Calculated properties

Formula; Symmetry; System; Theory; Result
tetragonal CuLaCa; I4mm; -; r2SCAN+rVV10; "R(450 nm) 54 %; R(550 nm) 60 %; R(633 nm) 61 %; R(650 nm) 61 %"
monoclinic Al8Mg3; C2/m; -; r2SCAN; "spectral extent of optical hyperbolicity 0.00 eV; average interband contribution to Im(ε) in the 800–2500 nm range 65"
tetragonal MgCa3S4; P4/mmm; -; r2SCAN; bulk elastic modulus 64 GPa
double perovskite TaLa2LiO6; -; -; r2SCAN shifted to the HSE06 gap; "energy at which direct absorption first reaches 1 per micrometre 5.68 eV; calculated E_onset − Eg 0.04 eV; energy at which direct absorption first reaches 10 per micrometre 5.89 eV; coefficient of direct absorption for 589 nm light 0.00 per μm; ideal solar cell efficiency η (thickness L = 0.5 μm, direct absorption) 0.0 %"
orthorhombic MoTiSi; Ima2; -; PBEsol; "lowest ω_opt(Γ) (< 0 if imaginary) 134.9 cm^-1; electron-phonon mass enhancement parameter λ 0.264; 300 K electron mean free path 5.173 nm"
cubic InHgI; F-43m; -; HSE06; calculated bandgap 1.99 eV
triclinic Ir2Cu2Ca5O12; P1; -; HSE06; calculated direct band gap 1.70 eV
tetragonal ordered In0.5Al0.5N; I-42d; positive charge carriers (holes); r2SCAN with spin–orbit coupling; "max. power factor/τ (T = 300 K) 25 ×10¹⁰ W/(m K² s); max. power factor/τ (T = 600 K) 63 ×10¹⁰ W/(m K² s); max. power factor/τ (T = 900 K) 85 ×10¹⁰ W/(m K² s)"